First-principles data

monoclinic Ta3Be2B4 [C2/m], (001) facet / r2SCAN meta-GGA / adsorption energy of whole H2O in r2SCAN: -0.84 eV